Computed values

crystal	symmetry	case	method	remark	result
rutile (titania)	-	Nb substituting for Ti paired with an O vacancy defect	HSE06 hybrid DFT	sensitive to the host's soft mode; Nb_Ti–v_O(+3) may not be converged	total magnetic moment in charge state +3 0 μ_B
Ag2In2SnS6	C2/m, #12	-	r2SCAN meta-GGA	-	elastic tensor component C46 -2.7 GPa